DFT results

Compound; Space group; Theory; Result
yttrium germanide (Y5Ge3); P6_3/mcm, no. 193; PBEsol; "volume of the unit cell (Z = 2) 389.1 Å³; volume per atom 24.32 Å³"
B19 TiAu; Pmma, no. 51; r2SCAN; "unit-cell volume 67.44 Å³; number of formula units Z 2; volume per atom 16.86 Å³"